Simulation summary

## bulk Pd₂Al
r2SCAN results
relative volume change upon formation from the pure elements: -5.98 %
formation energy relative to the pure elements: -242.7 kJ/mol
energy relative to competing phases: -15.6 kJ/mol
Young's modulus of elasticity: 156 GPa
volume modulus of elasticity: 174 GPa
modulus of rigidity (G): 58 GPa

## Ni2Ga
r2SCAN results
relative volume change upon formation from the pure elements: -14.6 %
formation energy relative to the pure elements: -87.3 kJ/mol
energy relative to competing phases: 8.7 kJ/mol

## Ag₃Sn-based alloy with site fractions of 4/18 Ni on the Ag sublattice and 1/6 Zn on the Sn sublattice
r2SCAN results
remark: it fails the test of stability
relative volume change upon formation from the pure elements: -6.65 %
formation energy relative to the pure elements: 0.000452 eV/atom
energy relative to competing phases: 0.099 eV/atom

## Pt-alloyed Cu₃Al (Pt site fraction 9/18 on the Cu sublattice)
r2SCAN results
remark: it fails the test of stability
relative volume change upon formation from the pure elements: -4.17 %
formation energy relative to the pure elements: -0.633 eV/atom
energy relative to competing phases: 0.0011 eV/atom

## Ga-alloyed Au₃In (Ga site fraction 3/6 on the In sublattice)
r2SCAN results
remark: it fails the test of stability
relative volume change upon formation from the pure elements: -2.63 %
formation energy relative to the pure elements: -0.0994 eV/atom
energy relative to competing phases: 0.027 eV/atom

## bulk Ni₃In₇
r2SCAN results
relative volume change upon formation from the pure elements: -10.19 %
formation energy relative to the pure elements: -176.1 kJ/mol
energy relative to competing phases: -14.8 kJ/mol
Young's modulus of elasticity: 129.400 GPa
volume modulus of elasticity: 88.5 GPa
modulus of rigidity (G): 51.5 GPa

## Pd-alloyed CuGa₂ (Pd site fraction 1/7 on the Cu sublattice)
r2SCAN results
relative volume change upon formation from the pure elements: -8.40 %
formation energy relative to the pure elements: -0.133 eV/atom
energy relative to competing phases: 0.00075 eV/atom

## Ni-alloyed Ag₃In (Ni site fraction 2/15 on the Ag sublattice)
r2SCAN results
relative volume change upon formation from the pure elements: -6.74 %
formation energy relative to the pure elements: -0.0177 eV/atom
energy relative to competing phases: 0.056 eV/atom

## Ag3Sn with Cu on 5 of 18 Ag sites
r2SCAN results
remark: it fails the test of stability
relative volume change upon formation from the pure elements: -5.82 %
formation energy relative to the pure elements: 0.0325 eV/atom
energy relative to competing phases: 0.056 eV/atom

## AuZn3
r2SCAN results
relative volume change upon formation from the pure elements: -0.617 %
formation energy relative to the pure elements: -69.2 kJ/mol
energy relative to competing phases: -23.2 kJ/mol
Young's modulus of elasticity: 88.1 GPa
volume modulus of elasticity: 117 GPa
modulus of rigidity (G): 32 GPa

## Au-alloyed Cu₆Sn₅ (Au site fraction 4/12 on the Cu sublattice)
r2SCAN results
relative volume change upon formation from the pure elements: -3.54 %
formation energy relative to the pure elements: -0.0842 eV/atom
energy relative to competing phases: 0.019 eV/atom

## Cu₅Sn₄-based alloy with site fractions of 2/15 Pd on the Cu sublattice and 6/12 Pb on the Sn sublattice
r2SCAN results
remark: it fails the test of stability
relative volume change upon formation from the pure elements: -5.38 %
formation energy relative to the pure elements: -0.0252 eV/atom
energy relative to competing phases: 0.0757 eV/atom